r²SCAN gives a (001)-oriented LuNiSn<sub>4</sub> surface [Cmmm] (Lu<sub>2</sub>Sn<sub>3</sub> termination above Ni<sub>2</sub>Sn<sub>5</sub>) a WF of 3.85 eV. r2SCAN shifted to the HSE06 gap predicts that SrIn2SnO6 [R-3] has a long-wavelength refractive index of 1.82, an electronic contribution to the dielectric constant of 3.32, a RI at 589 nm of 1.86, an optical anisotropy Δn in the long-wavelength limit of 0.076, a birefringence Δn at 589 nm of 0.083 and an Abbe value of 33. r²SCAN gives La<sub>4</sub>Pt<sub>4</sub>SbP<sub>3</sub> [Imm2] a volume per atom of 22.4 Å^3/atom. r²SCAN gives La<sub>2</sub>SnO<sub>2</sub>S<sub>3</sub> [Pnma] (at T = 300 K) an upper cut-off frequency enclosing 50% of the integrated spectral thermal conductivity κ(ω) of 46 cm-1 and an upper cut-off frequency enclosing 90% of the integrated spectral thermal conductivity κ(ω) of 329 cm-1.